formula	space group	method	result
RaPbF4	P4/nmm, No. 129	r2SCAN+rVV10	distance to the next valence band 0.00 eV
SrCu3Mn4O12	Im-3	r2SCAN+U	log moment slope with log volume 1.02; hydrostatic bulk modulus 213 GPa